Calculated properties

Calculations on HfNb3O6 (hafnium niobium oxide) (space group R-3) (absolute temperature 600 K) with DFT-r2SCAN yield a κ_lat (a axis) of 5.8 W/m·K, a κL,b of 5.8 W/m·K and a lattice part of the thermal conductivity along c of 6.5 W/m·K.